{"formula": "α-NbBiO4", "xc": "HSE06 with spin-orbit coupling", "offset of the lowest direct bandgap above the fundamental bandgap (HSE06 hybrid functional with spin–orbit interaction) [eV]": 0.11, "SOC-induced band gap narrowing (HSE06) [eV]": 0.22}
{"formula": "NiRb2As2", "sg": "Cmcm, no. 63", "xc": "HSE06 with spin-orbit coupling", "offset of the lowest direct bandgap above the fundamental bandgap (HSE06 hybrid functional with spin–orbit interaction) [eV]": 0.04, "SOC-induced band gap narrowing (HSE06) [eV]": 0.00}
{"formula": "NaAuTe", "sg": "Cmcm", "xc": "HSE06 with spin-orbit coupling", "offset of the lowest direct bandgap above the fundamental bandgap (HSE06 hybrid functional with spin–orbit interaction) [eV]": 0.36, "SOC-induced band gap narrowing (HSE06) [eV]": 0.10}
{"formula": "TaTl3Se4", "sg": "I-43m, no. 217", "xc": "HSE06 with spin-orbit coupling", "offset of the lowest direct bandgap above the fundamental bandgap (HSE06 hybrid functional with spin–orbit interaction) [eV]": 0.11, "SOC-induced band gap narrowing (HSE06) [eV]": 0.43}
{"formula": "InOI", "sg": "Pmmn", "xc": "HSE06 with spin-orbit coupling", "offset of the lowest direct bandgap above the fundamental bandgap (HSE06 hybrid functional with spin–orbit interaction) [eV]": 0.13, "SOC-induced band gap narrowing (HSE06) [eV]": 0.19}
{"formula": "AgBiC2O6", "sg": "R-3, no. 148", "xc": "HSE06 with spin-orbit coupling", "offset of the lowest direct bandgap above the fundamental bandgap (HSE06 hybrid functional with spin–orbit interaction) [eV]": 0.00, "SOC-induced band gap narrowing (HSE06) [eV]": 0.69}
{"formula": "wurtz-stannite HgCu2SiSe4", "xc": "HSE06 with spin-orbit coupling", "offset of the lowest direct bandgap above the fundamental bandgap (HSE06 hybrid functional with spin–orbit interaction) [eV]": 0.00, "SOC-induced band gap narrowing (HSE06) [eV]": 0.05}
{"formula": "AgInTe", "sg": "Pnma", "xc": "HSE06 with spin-orbit coupling", "offset of the lowest direct bandgap above the fundamental bandgap (HSE06 hybrid functional with spin–orbit interaction) [eV]": 0.62, "SOC-induced band gap narrowing (HSE06) [eV]": 0.11}
{"formula": "CuAu-ordered AlCuS2", "xc": "HSE06 with spin-orbit coupling", "offset of the lowest direct bandgap above the fundamental bandgap (HSE06 hybrid functional with spin–orbit interaction) [eV]": 0.00, "SOC-induced band gap narrowing (HSE06) [eV]": 0.02}
{"formula": "InRb2SbO3", "sg": "R3m, no. 160", "xc": "HSE06 with spin-orbit coupling", "offset of the lowest direct bandgap above the fundamental bandgap (HSE06 hybrid functional with spin–orbit interaction) [eV]": 0.00, "SOC-induced band gap narrowing (HSE06) [eV]": 0.09}